Calculated properties

Within r2SCAN, Ga₄BP₄Sb (R3m) (P = 12 GPa) is found to have a lowest optical phonon at the zone centre (negative if imaginary) of 35.40 cm⁻¹.

Within r2SCAN, SrCa₃Te₂S₂ (Cmmm) (-1.5% biaxial strain parallel to (001)) is found to have a lowest optical phonon at the zone centre (negative if imaginary) of 51.25 cm⁻¹, a mean electronic relative permittivity of 5.223 and a long-wavelength refractive index (mean over directions) of 2.285.

Within r2SCAN+D3(BJ), HfSn2S4Se2 (Cm) (+2.4% biaxial strain in the (001) plane, other dimensions held) is found to have a lowest optical phonon at the zone centre (negative if imaginary) of 44.22 cm⁻¹.

CaSn2 (P-3m1) was studied in vdW-DF2, where its lowest optical phonon at the zone centre (negative if imaginary) equals 104.4 cm⁻¹.

In₂Sb (P6₃/mmc) (lattice parameters set to In₂Bi values) was studied in PBEsol, where its lowest optical phonon at the zone centre (negative if imaginary) equals -33.66 cm⁻¹.

AcScTeO₆ (P312) was studied in PBEsol, where its lowest optical phonon at the zone centre (negative if imaginary) equals 89.95 cm⁻¹, its mean electronic relative permittivity equals 3.934, its long-wavelength refractive index (mean over directions) equals 1.983 and its birefringence (extraordinary less ordinary index) equals -0.116.

Within HSE06, wolframite-type NiMoO₄ (-1% biaxial strain parallel to (010)) (remark: not the ground state) is found to have a lowest optical phonon at the zone centre (negative if imaginary) of 105.0 cm⁻¹.

Within PET-OMat-S (machine-learned potential), Mg₂Pd₂Sn (Immm) is found to have a lowest optical phonon at the zone centre (negative if imaginary) of 29.76 cm⁻¹.

PtPdSe4 (C2/m) (-1.5% biaxial strain in the (100) plane) was studied in rVV10, where its lowest optical phonon at the zone centre (negative if imaginary) equals 82.75 cm⁻¹.

Within PBEsol, In₂Ga₃AlP₆ (Pmm2) is found to have a lowest optical phonon at the zone centre (negative if imaginary) of 56.69 cm⁻¹.

Ta₂Co (I4/mcm) was studied in HSE06, where its lowest optical phonon at the zone centre (negative if imaginary) equals 66.48 cm⁻¹.

Ga₂B₄As₃Sb₃ (P3m1) was studied in PET-OMat-S (machine-learned potential), where its lowest optical phonon at the zone centre (negative if imaginary) equals 44.26 cm⁻¹.

Within PBEsol, TaMoPt₄ (Pmmm) is found to have a lowest optical phonon at the zone centre (negative if imaginary) of 78.70 cm⁻¹.

Within r2SCAN+D3(BJ), TiSnPtSe6 (P3m1) (+2.4% biaxial strain in the (0001) plane) is found to have a lowest optical phonon at the zone centre (negative if imaginary) of 21.67 cm⁻¹.

BaAgI₅Br (P1) was studied in r2SCAN, where its lowest optical phonon at the zone centre (negative if imaginary) equals 26.86 cm⁻¹.

Ba2CoZnO2Se2 (P3m1) was studied in r2SCAN (remark: not the ground state), where its lowest optical phonon at the zone centre (negative if imaginary) equals 49.82 cm⁻¹.

Ti₂AgAl₃ (Cmmm) (+1.5% biaxial strain parallel to (010)) was studied in r2SCAN, where its lowest optical phonon at the zone centre (negative if imaginary) equals 111.6 cm⁻¹.

Within LDA, Cd2Au3Si (R-3m) is found to have a lowest optical phonon at the zone centre (negative if imaginary) of -56.96 cm⁻¹.

Within PBEsol, RbAcSe₂ (P6₃/mmc) (lattice parameters set to RbAcTe₂ values) is found to have a lowest optical phonon at the zone centre (negative if imaginary) of 12.54 cm⁻¹, a mean electronic relative permittivity of 4.691, a long-wavelength refractive index (mean over directions) of 2.166 and a birefringence (extraordinary less ordinary index) of -0.285.

Within r2SCAN, cubic KTaO₃ (remark: doubtful: two programs disagree under PBEsol) is found to have a lowest optical phonon at the zone centre (negative if imaginary) of 18.10 cm⁻¹.

Ag₂CdSiSeTe₃ (Cm) was studied in BEEF-vdW, where its lowest optical phonon at the zone centre (negative if imaginary) equals 24.17 cm⁻¹.

Within PET-MAD-S 1.6 (machine-learned potential), Ag2HgSiSSe3 (Cm) is found to have a lowest optical phonon at the zone centre (negative if imaginary) of 22.02 cm⁻¹.

Within PET-OMat-S (machine-learned potential), MgNi₂ (Pnma) is found to have a lowest optical phonon at the zone centre (negative if imaginary) of 75.20 cm⁻¹.

Within PBEsol, MoRuIrO₆ (P3m1) (+1% biaxial strain parallel to (0001)) is found to have a lowest optical phonon at the zone centre (negative if imaginary) of 144.7 cm⁻¹.